Computed values

According to r²SCAN+SOC, Be2Zn2TeSe3 (space group Pm) has a unit-cell volume of 169.8 Å³ and a number of formula units Z of 1.
According to MACE-MPA-0 (machine-learned potential), orthorhombic magnesium aluminum oxide (MgAl2O4) (space group Cmce) has a unit-cell volume (28 atoms) of 298.3 Å³ and a volume per atom of 10.65 Å³.
According to r²SCAN+U, monoclinic Li4Co3V(PO4)4 (space group Pm) has a unit-cell volume of 285.9 Å³ and a number of formula units Z of 1.
At the HSE06 level, hexagonal LiBaP (space group P63/mmc) shows a unit-cell volume (6 atoms) of 152.4 Å³ and a volume per atom of 25.40 Å³.
At the r²SCAN+rVV10 level, monoclinic Cs2BeHBr3 (space group P21/c) shows a unit-cell volume (28 atoms) of 885.9 Å³.
According to r²SCAN+SOC, tetragonal CdGeBi2 (space group I-42d) has a unit-cell volume (Z = 4) of 564.9 Å³.
According to r²SCAN+U, AgVF5 (space group C2/c) has a unit-cell volume (Z = 4) of 410.5 Å³.
At the PET-OMat-S+D3(BJ) (machine-learned potential) level, pyrite-type HAlO2 shows a unit-cell volume of 109.0 Å³ and a number of atoms in the cell of 16.
At the LAK level, Ruddlesden-Popper Sr2TiO4 (space group I4/mmm) shows a unit-cell volume (14 atoms) of 195.6 Å³.
According to r2SCAN, CdIr2F12 (space group C2/c) has a unit-cell volume of 844.8 Å³ and a number of formula units Z of 4.
According to r2SCAN, body-centered cubic gold has a unit-cell volume (2 atoms) of 35.32 Å³.
According to r²SCANh, CsGdHgSe3 (space group Cmcm) has a unit-cell volume of 775.2 Å³, a number of atoms in the cell of 24 and a volume per atom of 32.30 Å³.
At the r2SCAN level, hexagonal IrPd2Zn3Ga3 (space group P-62m) shows a unit-cell volume (9 atoms) of 133.3 Å³ and a volume per atom of 14.81 Å³.
At the PBEsol level, cubic NbIrTiAl (space group F-43m) (remark: not the ground state) shows a unit-cell volume (Z = 4) of 245.9 Å³.
At the PBEsol level, rhombohedral GeSi3 (space group R3m) shows a unit-cell volume (hexagonal axes) of 247.7 Å³, a number of formula units Z of 3 and a volume per atom of 20.64 Å³.
At the PBEsol level, orthorhombic GaAl3As3Sb (space group Pmm2) shows a unit-cell volume (8 atoms) of 195.1 Å³.